Computed values

[SevenNet-0 (machine-learned potential)] PbCdSTe [Cm]: cell volume V = 219.8 Å³, number of formula units Z = 2
[r2SCAN meta-GGA] Cu2ZnSiS2Se2 [Fmm2]: cell volume V = 622.2 Å³, number of formula units Z = 4
[WC] TiIrCu4 [F-43m]: cell volume V (Z = 4) = 298.7 Å³
[PET-OMat-S (machine-learned potential)] In5PAs4 [I-4]: cell volume V = 579.8 Å³, number of atoms in the cell = 20
[MACE-MPA-0 (machine-learned potential)] TiZrGe [Cmcm]: cell volume V = 219.9 Å³, number of formula units Z = 4
[HSE06+D3] CdSiP2 [I-42d]: cell volume V (16 atoms) = 327.4 Å³
[r2SCAN meta-GGA] ScRhPd2 [P4/mmm]: cell volume V (Z = 1) = 61.52 Å³
[optB86b-vdW] MnPd [Pm-3m] (remark: not the ground state): cell volume V (2 atoms) = 29.52 Å³
[r2SCAN meta-GGA] Zr3Pb [Pm-3n]: cell volume V = 183.4 Å³, number of formula units Z = 2
[PET-OMAD-S+D3(BJ) (machine-learned potential)] GeSSe [P3m1]: cell volume V = 58.20 Å³, number of formula units Z = 1
[DFT (PBE)] TiSiC2 [P3m1]: cell volume V (Z = 4) = 189.3 Å³, volume per atom = 11.83 Å³
[DFT (PBEsol)] LaCuGa3 [Fmm2]: cell volume V (Z = 4) = 371.6 Å³
[r2SCAN meta-GGA] TaW7 [P4/mmm]: cell volume V = 129.0 Å³, number of atoms in the cell = 8
[r2SCAN meta-GGA] Mn3Rh4O11H [P-6m2]: cell volume V (19 atoms) = 191.9 Å³
[r2SCAN+rVV10] Cs2Sc2ZrSe6 [C2/m]: cell volume V (Z = 2) = 670.6 Å³
[PET-OMAD-S (machine-learned potential)] Hf4C2AsSe [P-6m2]: cell volume V (8 atoms) = 123.6 Å³
[DFT (PBE)] ZrSnS4 [I-4] (remark: doubtful: it relaxed to a cell whose proportions differ from the given one's by over 8%): cell volume V (12 atoms) = 384.1 Å³
[HISS] Sc6IrRuPt4 [C2/m]: cell volume V = 409.9 Å³, number of atoms in the cell = 24, volume per atom = 17.08 Å³
[r2SCAN+D4] PtTeS [P3m1]: cell volume V (3 atoms) = 63.27 Å³
[GFN1-xTB (tight binding)] Ge5Si3 [P3m1]: cell volume V = 187.5 Å³, number of atoms in the cell = 8, volume per atom = 23.43 Å³
[r2SCAN meta-GGA] HoFeC2 [Cc]: cell volume V = 193.4 Å³, number of formula units Z = 4, volume per atom = 12.09 Å³
[PET-OMAD-S (machine-learned potential)] Ba2Sb [Fm-3m]: cell volume V = 538.7 Å³, number of formula units Z = 4
[DFT (PBE)] ThSi2-type BaGe2 [I41/amd]: cell volume V = 344.6 Å³, number of atoms in the cell = 12
[PET-OMAD-S+D3(BJ) (machine-learned potential)] CaRuCdH6 [Cm]: cell volume V (Z = 2) = 158.4 Å³